Calculated properties

GaV<sub>3</sub>O<sub>9</sub> (space group C2/c, monoclinic), element: O by an NMR calculation (GIPAW in PBEsol, calibrated on measured shifts) -> mean oxygen-17 NMR chemical shift 605 ppm